Calculations on ZrP2Se (Pm, no. 6) with r2SCAN+rVV10 yield an absorption cross section per unit volume of a small sphere in water from 400 to 700 nm of 8.7 μm²/μm³ and an absorption cross section per unit volume of a small sphere in water from 700 to 1350 nm of 2.2 μm²/μm³. Calculations on Cu5Te2S2 (C2/m) with r²SCAN yield an absorption cross section per unit volume of a small sphere in water from 400 to 700 nm of 14 μm²/μm³ and an absorption cross section per unit volume of a small sphere in water from 700 to 1350 nm of 12 μm²/μm³.